First-principles data

| compound | space group | method | remark | result |
|---|---|---|---|---|
| NiSeO4·H2O | C2/c | r2SCAN+U | - | electrons per atom (filled shells, O 2p) 5.0; band centre from the valence band top (filled shells, O 2p) -3.13 eV |
| VZr2N2 | C2/m | DFT (PBEsol) | without LO-TO splitting | highest zone-center phonon frequency 643 cm-1 |
| SrBiO3 | R-3 | r2SCAN meta-GGA | - | states at the Fermi level per eV per atom of its element (Sr 4d) 0.014; states at the Fermi level per eV per atom of its element (Bi 6s) 0.091; states at the Fermi level per eV per atom of its element (Bi 6p) 0.005; states at the Fermi level per eV per atom of its element (O 2p) 0.080 |
| MoSnHfO6 | P42nm | r2SCAN meta-GGA | - | mean electron effective mass 9.50 m_e |
| Fe3Al2Si | P4/mmm | DFT (PBEsol) | doubtful: it relaxed to a cell whose proportions differ from the given one's by over 8% | volume 11 Å³/atom |
| Ru2MgSb (210) surface | Fm-3m | r2SCAN+rVV10 | - | work function 4.1 eV |
| CeLa2Cs2Se6 | C2/m | r2SCAN+rVV10 | - | nearest neighbours (Ce–Se) 2.86 Å; nearest neighbours (La–Se) 3.01 Å; nearest neighbours (Cs–Se) 3.62 Å |
| Ta3O7F | Cmmm | HSE06 hybrid DFT | - | theoretical least direct gap 4.42 eV; theoretical band gap with spin-orbit coupling 3.76 eV |